Within DFT (r2SCAN), NiPt5VHfSi8 (Pm, monoclinic) is found to have a cell volume V (16 atoms) of 239.9 Å³ and a volume per atom of 14.99 Å³.
SnNi6TeSe (I4mm, tetragonal) was studied in DFT (r2SCAN), where its cell volume V (18 atoms) equals 258.8 Å³.
Within DFT (PBEsol), Ga2CaSe2Te2 (Cccm, orthorhombic) is found to have a cell volume V of 770.6 Å³, a number of atoms in the cell of 28 and a volume per atom of 27.52 Å³.
Within optB88-vdW, RuMoSi (I4mm, tetragonal) is found to have a cell volume V (6 atoms) of 83.58 Å³ and a volume per atom of 13.93 Å³.
Sn3In3La2 (P4mm, tetragonal) was studied in DFT (r2SCAN), where its cell volume V (8 atoms) equals 220.2 Å³ and its volume per atom equals 27.52 Å³.
Within DFT (r2SCAN), WP (tungsten phosphide) (P6_3/mmc, hexagonal) is found to have a cell volume V (Z = 4) of 116.3 Å³.
NiPbO3 (R3c) was studied in hybrid DFT (HSE06) (remark: doubtful: the cells may be in different spin or electronic states, so their differences needn't come from the stated change), where its cell volume V (hexagonal axes, Z = 6) equals 325.7 Å³.
C16H12N4O2S (P-1) was studied in r2SCAN+rVV10, where its cell volume V (70 atoms) equals 697.2 Å³.
Ti2Cr2C3 (R-3m) was studied in DFT (PBEsol), where its cell volume V (hexagonal axes) equals 205.8 Å³ and its number of atoms in the cell equals 21.
HgAl2Te4 (I-4) was studied in PET-OMAD-S (machine-learned potential), where its cell volume V (14 atoms) equals 442.4 Å³.
Within SevenNet-0+D3(BJ) (machine-learned potential), Bi2GaInS2 (Cm, monoclinic) is found to have a cell volume V of 310.5 Å³ and a number of formula units Z of 2.
Within OFR2, ScAu5 (P-62m) is found to have a cell volume V of 105.1 Å³, a number of formula units Z of 1 and a volume per atom of 17.51 Å³.